Calculated properties

PBEsol gives orthorhombic MgZn₄Se₄Te [No. 44] (ε_biax = -2.4% in the (001) plane) an E(ε) − E(0) of 6.576 meV per atom and an avg. in-plane stress (+ = tension) of -1.778 GPa.

r2SCAN predicts that monoclinic ordered LaSn₀.₅Si₀.₅ [No. 11] has a 5d-projected electron count per La site in the occupied bands of 2.2, an E_F-referenced center of mass of the occupied La 5d partial DOS of -1.82 eV, a 4f-projected electron count per La site in the occupied bands of 0.1, an E_F-referenced center of mass of the occupied La 4f partial DOS of -1.58 eV, a 5s-projected electron count per Sn site in the occupied bands of 1.3 and an E_F-referenced center of mass of the occupied Sn 5s partial DOS of -7.50 eV.

r2SCAN gives the (112) facet of tetragonal HfZrSb [No. 139] a surface energy per unit area of 1.33 J m-2.

r2SCAN+rVV10 gives Mo0.5W0.5S2 on HfSe2 an interlayer binding energy per unit area of 15.61 meV Å⁻², an interlayer distance d of 3.434 Å and an interfacial dipole shift of -0.008 eV.

HSE06 predicts that an interstitial hydrogen atom in orthorhombic Sr₂MgBiSb [No. 36] has a trap level E_t − E_v (+/−) of 0.39 eV and a trap depth E_c − E_t (+/−) of 0.79 eV.

r2SCAN predicts that rhombohedral Mg₃PdZn₈ [No. 160] has an elastic stiffness C11 of 160 GPa, an elastic stiffness C12 of 57.2 GPa, an elastic stiffness C13 of 49.4 GPa, an elastic stiffness C33 of 166 GPa, an elastic stiffness C44 of 49.1 GPa and an elastic stiffness C14 of -9.2 GPa.

r2SCAN predicts that rhombohedral Mg₂Ni₃P [No. 166] has a superconducting Tc (mu* = 0.10) of 0.34 K and a superconducting Tc (mu* = 0.16) of 0.00 K.

r2SCAN+rVV10 gives trigonal ordered W₀.₅Mo₀.₅S₂ [No. 164] (at T = 600 K) a wavenumber below which vibrational modes carry 50% of the heat current of 112 cm⁻¹ and a wavenumber below which vibrational modes carry 90% of the heat current of 154 cm⁻¹.

AM05 predicts that monoclinic Ag₅Sn [No. 5] has a DOS within ~0.2 eV of E_F of 0.274 states/eV per atom.

HSE06 predicts that BaAl2Zn2 [I4/mmm] has a c33 of 75.63 GPa, a c44 of 46.37 GPa, a ν_H of 0.227, a polycrystalline P-wave velocity of 4.449 km/s, a transverse sound velocity v_t of the polycrystalline aggregate of 2.643 km/s and a Debye characteristic temperature from elastic data of 308.0 K.

r2SCAN predicts that orthorhombic Sr₂Pt₂Al [No. 43] has a mean net atomic charge of Sr from Bader analysis of 1.34 e, a mean net atomic charge of Pt from Bader analysis of -1.99 e and a mean net atomic charge of Al from Bader analysis of 1.31 e.

r2SCAN+U gives FeAlTeO6 [P-31c] a root mean square atomic displacement (Fe, ∥ c, 298 K) of 0.061 Å, an rms displacement of Fe perpendicular to c at 298 K of 0.064 Å, a root mean square atomic displacement (Al, ∥ c, 298 K) of 0.068 Å, an rms displacement of Al perpendicular to c at 298 K of 0.055 Å, a root mean square atomic displacement (Te, ∥ c, 298 K) of 0.053 Å and an rms displacement of Te perpendicular to c at 298 K of 0.046 Å.

r2SCAN gives tetragonal Sc₃Rh₂Cu [No. 123] a 3d-projected electron count per Sc site in the occupied bands of 1.8, an E_F-referenced center of mass of the occupied Sc 3d partial DOS of -2.42 eV, a 4d-projected electron count per Rh site in the occupied bands of 8.4, an E_F-referenced center of mass of the occupied Rh 4d partial DOS of -2.90 eV, a 3d-projected electron count per Cu site in the occupied bands of 9.7 and an E_F-referenced center of mass of the occupied Cu 3d partial DOS of -3.30 eV.

PBEsol predicts that rhombohedral NaRhS₂ [No. 166] has a volume of 20.9 Å³ per atom.

r2SCAN predicts that BaCu2(PO4)2 [P-1] has an elastic stiffness C24 of -13.6 GPa, an elastic stiffness C25 of -1.2 GPa, an elastic stiffness C26 of -8.0 GPa, an elastic stiffness C34 of 9.4 GPa, an elastic stiffness C35 of 0.8 GPa and an elastic stiffness C36 of -3.3 GPa.

r2SCAN gives cubic YCuAgAl [No. 216] an unscreened free-carrier plasma energy ħω_p of 4.97 eV, a lowest bulk plasmon energy of 13.25 eV, a solar absorptance at zero transmittance of 44 %, a luminous transmittance of a 10 nm thick film of 25 % and a mean ε2 over 800–2500 nm (interband only, no Drude term) of 22.

r2SCAN gives F substituting for O in Ba2YbNbO6 [Fm-3m] (1 in 18) an a of 8.396 Å, an average distance from the impurity site to the 2 nearest atoms of 2.245 Å and a relative change in volume per atom of 0.600 %.

r2SCAN gives YScAu4Al2 [R-3m] an avg. Bader vol. (Y) of 14.6 Å³, an avg. Bader vol. (Sc) of 10.1 Å³, an avg. Bader vol. (Au) of 26.3 Å³ and an avg. Bader vol. (Al) of 10.2 Å³.

PBEsol predicts that orthorhombic CsKPdCl₄ [No. 47] (+3% biaxial strain in (001), no Poisson relaxation) has a lowest zone-center optical phonon frequency (negative if imaginary) of 53.46 cm⁻¹, a mean high-frequency relative permittivity of 2.649 and a polarization-averaged long-wavelength refractive index of 1.627.

r2SCAN predicts that tetragonal La₂AuGa₁₀ [No. 139] (remark: metallic, and in good metals electrons carry most of the heat) has a ratio of bulk to shear moduli (K/G) of 2.27, a speed of sound (longitudinal) of 4.09 km/s, a speed of sound (transverse waves) of 2.16 km/s, an average elastic wave velocity v_m of 2.41 km/s, a Debye characteristic temperature of 265 K and a minimum lattice thermal conductivity κ_min of 0.63 W m-1 K-1.

r2SCAN+rVV10 gives a self-localized hole in alpha-La₂S₃ a trapping energy of 0.07 eV, an E_t − E_v of 0.45 eV, a strain energy of the distorted lattice of 0.38 eV and a barrier height for site-to-site hopping of 0.03 eV.

r2SCAN gives hexagonal TiNbB₄ [No. 191] a principal EFG component V_zz at the Ti site of 2.28 ×10²¹ V/m², a quadrupole asymmetry parameter for titanium of 0.00, a magnitude of the Ti quadrupole coupling constant of 13.6 MHz, a max. NQR freq. (Ti) of 2.92 MHz, a principal EFG component V_zz at the Nb site of 4.08 ×10²¹ V/m² and a quadrupole asymmetry parameter for niobium of 0.00.

r2SCAN gives cubic La₂Rh₆P [No. 225] a principal EFG component V_zz at the La site of 0.00 ×10²¹ V/m², a principal EFG component V_zz at the Rh site of -3.40 ×10²¹ V/m², a quadrupole asymmetry parameter for rhodium of 0.00 and a principal EFG component V_zz at the P site of 0.00 ×10²¹ V/m².

TM gives monoclinic BaWO₄ [No. 11] a computed direct band gap of 2.575 eV.